First-principles data

| compound | space group | system | theory | static ω_min in the supercell (SCPH, ML potential, T = 300 K) [cm-1] | lowest cell-doubling ω_static (SCPH, 300 K, MLIP) [cm-1] | static SCPH frequency of the lowest zone-center optical mode (when polar) at 300 K using an MLIP [cm-1] | anharmonicity score σ^A with quantum zero-point fluctuations at 300 K from SCPH using an MLIP | F_vib(300 K, SCPH, MLIP) [meV atom⁻¹] | lowest temperature of dynamical stability from SCPH with an MLIP [K] |
|---|---|---|---|---|---|---|---|---|---|
| orthorhombic Sr5As4 | Cmce, No. 64 | temperature: 300 | PET-OMAD, anharmonic (SCPH), on a structure that the potential relaxed and DFT didn't | 8 | 8 | 44 | 0.24 | -50.8 | 0.0 |